Simulation summary

formula	symmetry	method	result
CsV3Se2S	P21/m	r2SCAN+D4	cell volume V 338.9 Å³; number of atoms in the cell 14; volume per atom 24.21 Å³
AgY	Pm-3m	PET-OMat (a learned potential that was trained on PBE), at its own relaxed structure and not DFT's	volume of the conventional unit cell 48.40 Å³; number of formula units Z 1; volume per atom 24.20 Å³
AlSc5Sb6	R3	DFT-PBEsol	unit cell volume (hexagonal axes, 36 atoms) 1079 Å³; volume per atom 29.98 Å³
BiSbSe3	R3m	r2SCAN+rVV10	conventional cell volume (hexagonal axes) 421.7 Å³; number of atoms in the cell 15
alpha-gallium(III) fluoride	-	r2SCAN-L	volume of the conventional unit cell (hexagonal axes, Z = 6) 281.0 Å³
Nb6Mo5Al	Immm	PET-MAD-S 1.6 (machine-learned potential)	cell volume V 404.2 Å³; number of formula units Z 2
InLa2Ge2	P4/mbm	DFT-HSE06	conventional cell volume 263.1 Å³; number of atoms in the cell 10
PdAuSrSi2	I-4m2	r2SCAN+SOC	unit-cell volume (Z = 2) 190.4 Å³
CdPt5	P4/mmm	DFT-r2SCAN	unit cell volume (6 atoms) 95.04 Å³
FeIrSi8	Cmmm	DFT-HSE06	cell volume V 297.1 Å³; number of formula units Z 2
HfZr3C4	Pm-3m	DFT-r2SCAN	cell volume 103.4 Å³; number of atoms in the cell 8
InGaZnO4 (indium gallium zinc oxide)	R3m	DFT (LDA)	conventional cell volume (hexagonal axes) 241.1 Å³; number of formula units Z 3
Au2MgSr	P4/mmm	MS-B86bl	volume of the unit cell (Z = 1) 91.41 Å³
3R-tantalum disulphide	R3m	PBE+D3(BJ)	cell volume (hexagonal axes, Z = 3) 168.5 Å³; volume per atom 18.72 Å³
CsBS2	P-6m2	DFT-r2SCAN	conventional cell volume 406.8 Å³; number of atoms in the cell 12
Cd4ZnS3Se2	R3m	DFT-r2SCAN	unit-cell volume (hexagonal axes) 764.9 Å³; number of atoms in the cell 30
Ga5Mn2Hf	I4/mmm	DFT-r2SCAN	unit cell volume 244.3 Å³; number of atoms in the cell 16; volume per atom 15.27 Å³
Al5Mn2Ti	I4/mmm	DFT-r2SCAN	volume of the conventional unit cell (Z = 2) 232.6 Å³
Ba2P	I4/mmm	DFT-r2SCAN	conventional cell volume (12 atoms) 430.2 Å³
NaAu (sodium auride)	Fm-3m	DFT-HSE06	conventional cell volume (Z = 4) 220.3 Å³
Fe22Zn7O40	Cm	r2SCAN+U	unit-cell volume (Z = 2) 1496 Å³
Mg3La3RuPd2	P-62m	DFT-r2SCAN	unit cell volume 212.3 Å³; number of atoms in the cell 9; volume per atom 23.59 Å³
Bi3Au2Ag4	C2/m	DFT-r2SCAN	unit cell volume 403.0 Å³; number of atoms in the cell 18; volume per atom 22.39 Å³
InZr2N	R-3m	HSE12s	cell volume (hexagonal axes, Z = 3) 207.3 Å³; volume per atom 17.28 Å³